Calculated properties

1. YbCuSb in P63/mmc, nonmagnetic calculation: DFT (r2SCAN) shear modulus 38 GPa, Young's modulus 95 GPa